{"compound": "Sr2ZnSb2", "space_group": "Cmc21", "method": "hybrid DFT (HSE06)", "volume of the conventional unit cell (20 atoms) [Å³]": 649.0}
{"compound": "Ta₄Fe₂N", "space_group": "Fd-3m", "method": "DFT (r2SCAN)", "volume of the conventional unit cell (112 atoms) [Å³]": 1571}
{"compound": "GaAlSb₂", "space_group": "P-4m2", "method": "PET-OMAD-S (machine-learned potential)", "unit cell volume [Å³]": 115.3, "number of formula units Z": 1}
{"compound": "BaLaRu₂O₆", "space_group": "P4/mmm", "method": "PET-OMat-S (machine-learned potential)", "volume of the conventional unit cell (10 atoms) [Å³]": 129.5, "volume per atom [Å³]": 12.95}
{"compound": "Tl2O", "space_group": "R-3m", "method": "PET-MAD-S 1.6+D3(BJ) (machine-learned potential)", "unit-cell volume (hexagonal axes) [Å³]": 413.7, "number of formula units Z": 6}
{"compound": "zinc-blende magnesium telluride", "method": "DFT-PBE", "unit cell volume (Z = 4) [Å³]": 276.1, "volume per atom [Å³]": 34.51}
{"compound": "L12 LaPd3", "space_group": "Pm-3m", "method": "vdW-DF2", "volume of the unit cell (Z = 1) [Å³]": 84.64}
{"compound": "CaLaAgSe₃", "space_group": "P2₁/m", "method": "PET-MAD-S 1.6 (machine-learned potential)", "unit cell volume (Z = 2) [Å³]": 323.7, "volume per atom [Å³]": 26.98}